With MS-PBEl, we obtain for GeNTi2 in R-3m a conventional cell volume (hexagonal axes, 12 atoms) of 156.7 Å³.
With DFT-r2SCAN, we obtain for Cd2O8TcU in Cmmm a conventional cell volume (Z = 2) of 319.9 Å³.
With MACE-MPA-0 (machine-learned potential), we obtain for H3InMg in Pm-3m a conventional cell volume of 61.87 Å³, a number of atoms in the cell of 5 and a volume per atom of 12.37 Å³.
With DFT-r2SCAN, we obtain for Cd3Cs2Pt4 in Ibam a conventional cell volume of 988.6 Å³, a number of atoms in the cell of 36 and a volume per atom of 27.46 Å³.
With DFT-r2SCAN, we obtain for Ru4SnZr3 in R-3m a conventional cell volume (hexagonal axes, Z = 3) of 409.2 Å³.
With PBE+D3(BJ), we obtain for GeSe4Sn in P2/m a conventional cell volume (6 atoms) of 142.4 Å³.
With DFT-r2SCAN, we obtain for Be4CuTi in Cmmm a conventional cell volume (12 atoms) of 120.5 Å³.
Calculations on BaCuRh2 in R-3m with DFT-r2SCAN yield a conventional cell volume (hexagonal axes, 12 atoms) of 272.4 Å³ and a volume per atom of 22.70 Å³.
Calculations on GeSi5 in P3m1 with PET-MAD-S 1.6 (machine-learned potential) yield a conventional cell volume of 246.7 Å³, a number of formula units Z of 2 and a volume per atom of 20.56 Å³.
Calculations on CoFeNi2 in P4/mmm with DFT-r2SCAN yield a conventional cell volume (Z = 1) of 43.48 Å³.
Calculations on PtAgRh3 in R3m with DFT (LDA) yield a conventional cell volume (hexagonal axes) of 211.6 Å³ and a number of formula units Z of 3.
Calculations on RuTa15 in Pm-3m with DFT-r2SCAN yield a conventional cell volume (Z = 1) of 283.0 Å³.
With MACE-MPA-0 (machine-learned potential), we obtain for Pb3S2Se in P2_1/m a conventional cell volume (12 atoms) of 339.4 Å³.
With r²SCAN-L, we obtain for AuCuY in I4mm a conventional cell volume (6 atoms) of 117.3 Å³.
With OFR2, we obtain for Co2CuGe2 in P-6m2 a conventional cell volume (5 atoms) of 64.55 Å³ and a volume per atom of 12.91 Å³.
With r²SCAN+D3(BJ), we obtain for Sc6In3PN2 in C2/m a conventional cell volume (Z = 2) of 440.0 Å³.
Calculations on KPbRbZn in P2_1/m with r²SCAN+rVV10 yield a conventional cell volume (Z = 2) of 297.4 Å³ and a volume per atom of 37.17 Å³.
With DFT-PBE, we obtain for Mg5S3Te2 in R3m a conventional cell volume (hexagonal axes) of 817.6 Å³ and a number of formula units Z of 3.
Calculations on MgPd4 in I4/m with DFT-r2SCAN yield a conventional cell volume of 151.4 Å³ and a number of atoms in the cell of 10.
With PET-MAD-S 1.6 (machine-learned potential), we obtain for Al4As3Sb in Amm2 a conventional cell volume of 392.3 Å³, a number of atoms in the cell of 16 and a volume per atom of 24.52 Å³.
With DFT-PBEsol, we obtain for Ag2InZn in I-4m2 a conventional cell volume (Z = 2) of 138.4 Å³.
Calculations on FePd3 in P4/mmm with DFT-r2SCAN yield a conventional cell volume of 57.56 Å³ and a number of atoms in the cell of 4.
Calculations on Ba3BrEu2O5 in Pmmm with r²SCAN+rVV10 yield a conventional cell volume of 488.4 Å³, a number of atoms in the cell of 22 and a volume per atom of 22.20 Å³.
Calculations on PdSb2Sr2Zn in P-6m2 with r²SCAN+rVV10 yield a conventional cell volume of 163.4 Å³ and a number of atoms in the cell of 6.
With rev-vdW-DF2, we obtain for MoO3-II in P21/m a conventional cell volume of 102.1 Å³ and a number of formula units Z of 2.
With DFT-r2SCAN, we obtain for CaO6Ta2 in Immm a conventional cell volume of 470.5 Å³ and a number of formula units Z of 4.
Calculations on AgLa2Zn3 in Fmmm with DFT-r2SCAN yield a conventional cell volume (Z = 8) of 1109 Å³.
With DFT-PBEsol, we obtain for CdGeO6Zn3 in R3m a conventional cell volume (hexagonal axes, Z = 3) of 390.0 Å³.
With DFT-r2SCAN, we obtain for Ag2GaScSe2Te2 in C2 a conventional cell volume (16 atoms) of 465.7 Å³ and a volume per atom of 29.10 Å³.
With PET-MAD-S 1.6 (machine-learned potential), we obtain for Cd6S5Se in Pmm2 a conventional cell volume of 310.8 Å³ and a number of atoms in the cell of 12.
Calculations on Ba3Ra2Se6Sr in Cm with DFT-PBEsol (remark: doubtful: it relaxed to a cell whose proportions differ from the given one's by over 8%) yield a conventional cell volume of 846.0 Å³ and a number of formula units Z of 2.
Calculations on CaSiZn in I4_1md with N12 yield a conventional cell volume of 240.5 Å³ and a number of formula units Z of 4.